{"formula": "KCaBe2(BO3)2F", "sg": "P-31c", "xc": "r2SCAN", "r2SCAN gap without SOC [eV]": 5.88}
{"formula": "Pm-3m TiIr3(110) on I41/amd ScVO4(101)", "xc": "r2SCAN+rVV10", "remark": "this method failed a lab check: work of separation", "interfacial work of separation [J/m2]": 1.65}
{"formula": "Ni₉SiSb₂", "sg": "P4/mmm", "case": "neutral Sb monovacancy, 48-atom host supercell, chemical potentials taken from the elemental phases", "xc": "r2SCAN", "defect formation enthalpy ΔHf [eV]": 1.8}
{"formula": "CuGa₃P₂Se₂", "sg": "P-4m2", "xc": "r2SCAN", "NLO coefficient d_powder [pm/V]": 49.5, "max. d_SHG (all polarizations parallel) [pm/V]": 67.6, "Miller's ratio [pm/V]": 0.083}